According to DFT-r2SCAN, amorphous Fe64Ni18B10P8 (at.%) (remark: a learned potential made the glass; this method failed its lab check) has a lattice component of the thermal conductivity at 300 K of 0.90 W/(m·K). According to DFT-r2SCAN, Ag2RuF6 in P42/mnm (remark: has imaginary modes; without LO-TO splitting) has a highest-frequency Γ mode without LO–TO splitting of 579 cm⁻¹. According to DFT-r2SCAN, CaGe in Cmcm has a percentage change in lattice constant a for a volume change of 1% of 0.33, a percentage b-axis strain at 1% volumetric strain of 0.36 and a percent expansion of the c axis for 1% volume expansion of 0.31. According to DFT-r2SCAN, AuPdZr4 in P4/mmm has a lowest optical-branch frequency at the BZ center (negative for an imaginary mode) of 61.42 cm⁻¹. According to r2SCAN+U+rVV10, Cl6Cs2TiTl in P-1 has a Ti-site μ_spin magnitude (incl. SOC) of 0.83 μ_B and a net μ_spin (SOC) of 1.00 μB per formula unit. At the DFT-r2SCAN level, Ir2Ni15Sc2 in R-3m shows a ρ × λ (worst axis) of 15.7 ×10⁻¹⁶ Ω m² and a transport spin polarization of 48 %. According to DFT-r2SCAN, an Ir substitutional on Pt in Ca3In3Pt2 in P31m (1 out of 6) has a substitution energy of 1.3 eV. According to DFT-r2SCAN, Au5V in Cmmm has a V-site μ_spin magnitude (incl. SOC) of 2.51 μ_B. According to DFT-r2SCAN, In2Pd3Zn in P4/mmm has a second-order elastic constant C11 of 159 GPa, a second-order elastic constant C12 of 135 GPa, a second-order elastic constant C13 of 130 GPa, a second-order elastic constant C33 of 172 GPa, a second-order elastic constant C44 of 63.3 GPa and a second-order elastic constant C66 of 64.8 GPa. At the DFT (LDA) level, ordered CaS0.5Te0.5 in R3m shows a calculated direct gap Eg,dir of 2.167 eV. According to r2SCAN+U+rVV10, Ti3SBr7 in P3m1 has a monolayer strain on release from the crystal of 0.0 %, a d_interlayer (bulk) of 6.14 Å and a d_min (interlayer, atom to atom) of 3.80 Å. At the DFT-r2SCAN level, W3MoRu2 in Cmmm (on the lattice of Nb3MoRu2) shows a lowest optical-branch frequency at the BZ center (negative for an imaginary mode) of -74.16 cm⁻¹. According to DFT-r2SCAN, the (101) surface of RbReO4 in I41/a (ending in O over O, Re and O) has a calculated surface band gap of 4.27 eV. According to r2SCAN with HSE06 band edges, a vanadium vacancy in gallium vanadate in C2/m has a trap level Et − Ev (3+/2+) of 0.51 eV, a trap depth Ec − Et (3+/2+) of 3.20 eV, a trap level Et − Ev (0/−) of 1.68 eV, a trap depth Ec − Et (0/−) of 2.03 eV, a trap level Et − Ev (4−/5−) of 2.65 eV and a trap depth Ec − Et (4−/5−) of 1.06 eV. According to r2SCAN+rVV10 with HSE06 band edges, tetragonal SrTiN2(001) on a zircon-type tantalum borate (110) substrate has a VBM of the film relative to the substrate of 4.28 eV and a CBM of the film relative to the substrate of 0.91 eV. According to DFT-r2SCAN, AlFe3Ni4 in I4/mmm has an unscreened Drude plasma energy of 6.10 eV, a lowest bulk plasmon energy of 12.92 eV, a localised surface plasmon Q factor (−ε1/ε2) for 633 nm light of 0.03, a solar absorptance of an opaque sample of 36 %, a visible light transmittance of a 10 nm film of 19 % and a hyperbolic spectral bandwidth Δ(ħω) of 0.00 eV. According to r2SCAN+D3(BJ), AgBrCl in P2_1/m has a lowest optical-branch frequency at the BZ center (negative for an imaginary mode) of 29.69 cm⁻¹. According to DFT-r2SCAN, Ba2In6Pd3 in P-62m has a minimum Pd–In interatomic distance of 2.73 Å and a minimum Ba–In interatomic distance of 3.49 Å. According to DFT-r2SCAN, the CrB-type nickel monoboride (111) surface has a r2SCAN E_ads(NH3, molecular) of -0.89 eV. According to DFT-PBEsol, BiMg2SbSr2 in P4/nmm (2:2 superlattice) has a V/N of 30 Å³ per atom. According to DFT-r2SCAN, a neutral Al vacancy in Al2Au3Sr in Pnma (Al-rich chemical potentials) (remark: ends as Au on Al's site beside a vacancy of Au) has a formation energy without structural relaxation of 1.91 eV. According to DFT-HSE06, Cl8Fe2Pu in C2/m has a calculated direct gap Eg^dir of 0.66 eV. At the r2SCAN+rVV10 level, Na5TlSe4 in P21/m shows a convex hull distance ΔE_hull of 0.0 meV atom⁻¹, a crystal binding energy relative to isolated atoms of 2.93 eV per atom, a ρ of 4.06 g/cm³ and a ΔEf with SOC of -1.051 eV per atom. According to r2SCAN+rVV10 with HSE06 band edges, Li on Mg's site in NiAs-type MgTe in P63/mmc (in the growth that favours it most) has a formation energy (charge 0, Fermi level at VBM) of 0.78 eV and a formation energy (charge -1, Fermi level at VBM) of 0.80 eV. At the r2SCAN+rVV10 level, Be2F8HgTl2 in R-3m shows a formation energy of -2.6 eV per atom. According to r2SCAN+rVV10 shifted to the HSE06 gap, La3AlTe6 in Cmc21 has an index of refraction for a-polarized light (589 nm) of 3.40, a RI at 589 nm (along b) of 3.37 and a refractive index along the c axis at 589 nm of 3.37. At the DFT-r2SCAN level, O12Pr5Ta2 in C2/m shows a magnitude of the Ta spin magnetic moment with spin-orbit coupling, excluding 4f moments of 0.16 μ_B. According to DFT-r2SCAN, CaGaInO4 in Cmcm has a mean Ca Bader volume of 11.6 Å^3, a mean In Bader volume of 14.7 Å^3, a mean Ga Bader volume of 9.0 Å^3 and a mean O Bader volume of 15.3 Å^3. At the GW (G0W0 from r2SCAN) level, K2Cd(N3)4 in C2/m shows a calculated direct gap Eg^dir of 6.06 eV, a quasiparticle weight at the valence band maximum of 0.80, a Z factor at the conduction band edge of 0.82, a bandgap calculated with spin–orbit coupling (SOC) of 6.02 eV and a calculated minimum direct band gap with spin-orbit coupling of 6.06 eV. According to SevenNet-l3i5 (machine-learned potential), BiLaO6Sr2 in R-3 (lattice fixed to that of Ca2LaBiO6) has a lowest optical-branch frequency at the BZ center (negative for an imaginary mode) of 55.40 cm⁻¹. According to r2SCAN+rVV10, AuBr5Rb6 in C2/m has a mean Bader charge on rubidium atoms of 0.83 e, a mean Bader charge on gold atoms of -0.79 e and a mean Bader charge on bromine atoms of -0.84 e. According to DFT-HSE06, AsMgPSi in Cc has a calculated direct gap Eg^dir of 1.86 eV.